Mg₂GeSiN₄ (#31), temp. 300 K by r²SCAN → median free path (heat carriers) 250 nm, median speed (heat carriers) 4.9 km/s, median lifetime (heat carriers) 47 ps
ZnPd₂PtO₆ (#65), temp. 300 K by r²SCAN → median free path (heat carriers) 79 nm, median speed (heat carriers) 3.0 km/s, median lifetime (heat carriers) 24 ps